Calculated properties

Fe3Ni3Rh2 [No. 47] | r2SCAN + spin-orbit coupling | orbital moment per Rh atom (M ∥ c) 0.040 μB
BaNi2In [No. 63] | r2SCAN + spin-orbit coupling | orbital magnetic moment of nickel with spins along the b axis 0.040 μB | Ni orbital moment for magnetization along the a axis 0.023 μB
V4Mn3Ni [No. 47] | r2SCAN + spin-orbit coupling | Ni orbital moment for magnetization along the a axis 0.014 μB
Zr2Co3Cu [P63/mmc] | r2SCAN + spin-orbit coupling | orbital moment per Co atom (M ∥ c) 0.066 μB | Co orbital moment for magnetization along the a axis 0.077 μB
HfFeGe [No. 139] | r2SCAN + spin-orbit coupling | orbital moment per Hf atom (M ∥ c) 0.001 μB | Fe orbital moment for magnetization along the a axis 0.083 μB
TiFeIr4Zn2 [P4/mmm] | r2SCAN + spin-orbit coupling | orbital moment per Ti atom (M ∥ c) 0.001 μB | orbital moment per Fe atom (M ∥ c) 0.090 μB
Ti2CrCo [No. 123] | r2SCAN + spin-orbit coupling | orbital moment per Co atom (M ∥ c) 0.037 μB | Ti orbital moment for magnetization along the a axis -0.007 μB | Co orbital moment for magnetization along the a axis 0.038 μB
SrCo2GeN [No. 63] | r2SCAN + spin-orbit coupling | orbital magnetic moment of cobalt with spins along the b axis 0.045 μB | orbital moment per Co atom (M ∥ c) 0.066 μB
AgCu2O2(SO4)2 [No. 12] | r2SCAN + spin-orbit coupling | Cu orbital moment for magnetization along [0.83 0 1] 0.005 μB | orbital magnetic moment of copper with spins along the b axis 0.005 μB
antiperovskite Fe3SnN | r2SCAN + spin-orbit coupling | Fe orbital moment for magnetization along the a axis 0.042 μB | Sn orbital moment for magnetization along the a axis -0.003 μB | N orbital moment for magnetization along the a axis 0.004 μB
Y2CoZn [No. 123] | r2SCAN + spin-orbit coupling | orbital moment per Co atom (M ∥ c) 0.056 μB | Co orbital moment for magnetization along the a axis 0.057 μB
Nb3CoAl2C [Fd-3m] | r2SCAN + spin-orbit coupling | Co orbital moment for magnetization along the a axis 0.018 μB
ScVRh4Ga2 [P4/mmm] | r2SCAN + spin-orbit coupling | orbital moment per V atom (M ∥ c) -0.012 μB | orbital moment per Rh atom (M ∥ c) -0.003 μB
Ba3Fe2PtO9 [P63mc] | r2SCAN + spin-orbit coupling | orbital moment per Pt atom (M ∥ c) 0.025 μB | Pt orbital moment for magnetization along the a axis 0.035 μB
BaTiCuAs2 [No. 119] | r2SCAN + spin-orbit coupling | orbital moment per Ti atom (M ∥ c) -0.010 μB
TiFeRhSi [No. 216] | r2SCAN + spin-orbit coupling | orbital moment per Rh atom (M ∥ c) 0.008 μB | Rh orbital moment for magnetization along the a axis 0.002 μB